Simulation summary

compound & space group & theory & C 2p orbital occupancy per atom & occupied C 2p band center relative to the valence band maximum [eV] & H 1s orbital occupancy per atom & occupied H 1s band center relative to the valence band maximum [eV] & O 2p orbital occupancy per atom & occupied O 2p band center relative to the valence band maximum [eV] \\
\hline
triclinic C$_{29}$H$_{35}$NO$_{6}$ & P1, triclinic & r²SCAN+rVV10 & 2.8 & -4.83 & 0.7 & -5.17 & 4.4 & -4.10 \\